Simulation summary

Crystal, Symmetry, System, Theory, Remark, Magnetic moment [μB per atom]
TiZn2, Fd-3m, -, DFT (r2SCAN), -, 0.4
BaAg2NiF6, P2_1/c, -, r2SCAN+U, -, 0.2
HfZrO4, I-4m2, -, DFT (r2SCAN), -, 0.0
CaCoFeF6, P4_2nm, -, r2SCAN+U, -, 0.1
LuCoP, Pnma, -, DFT (r2SCAN), -, 0.3
C14 PuOs2, -, -, DFT (r2SCAN), -, 1.4
CaTm12H4O11F12, P3m1, -, DFT (r2SCAN), 4f moments left out, 0.0
Cu(NH3)2Br, C2/c, -, r2SCAN+rVV10, -, 0.0
ZrRuFeSn, F-43m, "(110) surface, film thickness 8.9 Å", hybrid DFT (HSE06), -, 0.6
La3Ga3Al2, Cmcm, -, DFT (r2SCAN), -, 0.0
ZnCN2, R-3m, -, r2SCAN+rVV10, -, 0.0
ZrMn6Al6, Imm2, -, DFT (r2SCAN), -, 0.0
InGa2As3, Cc, -, DFT (r2SCAN), -, 0.0
Zn15RhTe16, I-42m, -, r2SCAN+rVV10, -, 0.0
HgMn2GeO6, R3, -, DFT (r2SCAN), -, 0.2
TlAlSb2, I-42d, -, HSE06+D3, -, 0.0
3R-LaCuO2, -, -, DFT (r2SCAN), -, 0.0
tetragonal SiS2, -, -, r2SCAN+rVV10, -, 0.0
BaLaMnF7, Pna2_1, -, r2SCAN+U, the magnetic order is undecided, 0.5
AgNiO2, C2/c, "(001) surface, 9.9 Å film", DFT (PBEsol), -, 0.2
ScInIrO6, P-31c, -, DFT (r2SCAN), -, 0.0
SrCo2(AsO4)2, R-3, -, r2SCAN+U, -, 0.5
Fe3S, P4/nmm, -, DFT (r2SCAN), the magnetic order is undecided, 2.0
KBaV2O6, Fm-3m, on the lattice of KBaTa2O6, DFT (PBEsol), -, 0.0